First-principles data

r2SCAN+rVV10 with HSE06 band edges predicts that the Al(100)/As<sub>2</sub>S<sub>3</sub>(010) interface (remark: this method failed a lab check: a barrier's change between two metals on one substrate) has a Schottky barrier height for electrons of 1.44 eV and a Schottky barrier height for holes of 1.27 eV. r2SCAN with HSE06 band edges gives Ti2Pd on 6H-SiC(000-1) (remark: this method failed its lab check) a Schottky barrier height for electrons of 0.60 eV and a Schottky barrier height for holes of 2.31 eV. r2SCAN+rVV10 with HSE06 band edges gives the Sb<sub>2</sub>Te(0001)/CeO<sub>2</sub>(111) interface (remark: this method failed a lab check: a barrier's change between two metals on one substrate) a Schottky barrier height for electrons of 1.08 eV and a Schottky barrier height for holes of 2.40 eV. r2SCAN+rVV10 with HSE06 band edges predicts that the NbGe<sub>2</sub>(10-10)/InP(110) interface (remark: this method failed a lab check: a barrier's change between two metals on one substrate) has a Schottky barrier height for electrons of 0.41 eV and a Schottky barrier height for holes of 0.97 eV.